First-principles data

BaSrCaMgGe<sub>2</sub>O<sub>8</sub> (space group P3m1) | MACE-MPA-0 (machine-learned potential) | unit cell volume 196.7 Å³ | number of atoms in the cell 14
Ba<sub>2</sub>SbTaO<sub>6</sub> (space group P4/mmm) | PBEsol | unit cell volume (Z = 1) 149.0 Å³